Computed values

formula  space group  theory  result
hafnium telluride HfTe  Pnma  r2SCAN meta-GGA  E_above_hull 54 meV atom⁻¹; cohesive energy of the solid 5.07 eV atom⁻¹; electronic density of states at the Fermi level N(EF) 0.33 per eV per atom; bare Sommerfeld coefficient 1.54 mJ/(mol K²); ρ 10.62 g/cm³; formation energy per atom including spin-orbit coupling -0.744 eV atom⁻¹
zirconium zinc carbide Zr2ZnC  R-3m  r2SCAN meta-GGA  E_above_hull 57 meV atom⁻¹; cohesive energy of the solid 5.76 eV atom⁻¹; electronic density of states at the Fermi level N(EF) 0.32 per eV per atom; bare Sommerfeld coefficient 3.00 mJ/(mol K²); ρ 6.46 g/cm³
Rh3Cu4  I4/mmm  r2SCAN meta-GGA  E_above_hull 48 meV atom⁻¹; cohesive energy of the solid 4.51 eV atom⁻¹; electronic density of states at the Fermi level N(EF) 0.82 per eV per atom; bare Sommerfeld coefficient 13.58 mJ/(mol K²); ρ 10.63 g/cm³
K3SrCm2O6  C2/m  r2SCAN meta-GGA  E_above_hull 0.0 meV atom⁻¹; cohesive energy of the solid 4.99 eV atom⁻¹; electronic density of states at the Fermi level N(EF) 0.24 per eV per atom; bare Sommerfeld coefficient 0.70 ×10⁻⁴ k_B/K per atom; ρ 6.35 g/cm³; M_tot 0.00 μB per formula unit
cerium palladium arsenide CePd3As2  C2/m  r2SCAN meta-GGA  E_above_hull 0.0 meV atom⁻¹; cohesive energy of the solid 4.56 eV atom⁻¹; electronic density of states at the Fermi level N(EF) 0.47 per eV per atom; bare Sommerfeld coefficient 6.72 mJ/(mol K²); ρ 9.19 g/cm³
SrAl(PO4)2  P-3m1  r2SCAN meta-GGA  E_above_hull 95 meV atom⁻¹; cohesive energy of the solid 5.63 eV atom⁻¹; electronic density of states at the Fermi level N(EF) 0.32 per eV per atom; bare Sommerfeld coefficient 9.1 mJ/(mol K²); ρ 3.37 g/cm³
strontium iridium copper silicide SrIrCuSi2  I-4m2  r2SCAN meta-GGA  E_above_hull 93 meV atom⁻¹; cohesive energy of the solid 5.01 eV atom⁻¹; electronic density of states at the Fermi level N(EF) 0.41 per eV per atom; bare Sommerfeld coefficient 4.80 mJ/(mol K²); ρ 7.52 g/cm³; formation energy per atom including spin-orbit coupling -0.576 eV atom⁻¹
YAgAl intermetallic  P-62m  r2SCAN meta-GGA  E_above_hull 23 meV atom⁻¹; cohesive energy of the solid 3.97 eV atom⁻¹; electronic density of states at the Fermi level N(EF) 0.57 per eV per atom; bare Sommerfeld coefficient 3.99 mJ/(mol K²); ρ 5.82 g/cm³
La3Pt4Al2 intermetallic  C2/m  r2SCAN meta-GGA  E_above_hull 70 meV atom⁻¹; cohesive energy of the solid 5.80 eV atom⁻¹; electronic density of states at the Fermi level N(EF) 0.61 per eV per atom; bare Sommerfeld coefficient 12.87 mJ/(mol K²); ρ 10.29 g/cm³; formation energy per atom including spin-orbit coupling -1.149 eV atom⁻¹
Y4Cu2ZnGa intermetallic  R-3m  r2SCAN meta-GGA  E_above_hull 40 meV atom⁻¹; cohesive energy of the solid 3.94 eV atom⁻¹; electronic density of states at the Fermi level N(EF) 0.58 per eV per atom; bare Sommerfeld coefficient 10.96 mJ/(mol K²); ρ 5.86 g/cm³
barium palladium arsenide Ba2Pd12As7  P-3  r2SCAN meta-GGA  E_above_hull 35 meV atom⁻¹; cohesive energy of the solid 4.09 eV atom⁻¹; electronic density of states at the Fermi level N(EF) 0.58 per eV per atom; bare Sommerfeld coefficient 29.0 mJ/(mol K²); ρ 9.11 g/cm³
Sc6AgIn5 intermetallic  Cmmm  r2SCAN meta-GGA  E_above_hull 15 meV atom⁻¹; cohesive energy of the solid 3.75 eV atom⁻¹; electronic density of states at the Fermi level N(EF) 0.54 per eV per atom; bare Sommerfeld coefficient 15.4 mJ/(mol K²); ρ 6.02 g/cm³